Simulation summary

Ti6In2P in P-62m was studied in PBEsol, where its C33 equals 149.4 GPa, its C44 equals 73.61 GPa, its Poisson's ratio (Voigt–Reuss–Hill average) equals 0.300, its vL (polycrystal) equals 5.708 km s⁻¹, its transverse sound velocity vt of the polycrystalline aggregate equals 3.049 km s⁻¹ and its θD from elastic constants equals 393.1 K. Within PBEsol, AgCrHf in P4/nmm, tetragonal is found to have a C33 of 212.2 GPa, a C44 of 43.32 GPa, a Poisson's ratio (Voigt–Reuss–Hill average) of 0.350, a vL (polycrystal) of 4.264 km s⁻¹, a transverse sound velocity vt of the polycrystalline aggregate of 2.046 km s⁻¹ and a θD from elastic constants of 270.9 K. β-brass (CuZn) in Pm-3m was studied in optB88-vdW, where its C33 equals 121 GPa, its C44 equals 75.0 GPa and its C66 equals 75.0 GPa. Experiment gives it a C44 of 82.2 GPa (beta-brass, single crystal, 298 K, ultrasonic pulsing). Within LAK, Ti3GeC2 in P63/mmc is found to have a C33 of 350 GPa, a C44 of 141 GPa and a C66 of 138 GPa.